Al3P2As in I-4m2 / HSE06@PBE / calculated band gap: 2.2 eV
YbICl2 in C2/m / HSE06 / calculated band gap: 1.0 eV
AgAsO3 in R-3 / HSE06 / calculated band gap: 2.2 eV
LiSrIn2Cl5 in Cmc21 / r²SCAN+rVV10 / calculated band gap: 2.6 eV
C8H12CuN6O8 in P21/c / r²SCAN+rVV10 / calculated band gap: 2.0 eV
LiFe(CO3)(SO4) in P21 / r²SCAN+U / calculated band gap: 2.2 eV
Fr2MnBr5 in I4mm / HSE06 / calculated band gap: 1.2 eV
ZnAlAsSe in R3m / r²SCAN+D3(BJ)-ATM / calculated band gap: 2.1 eV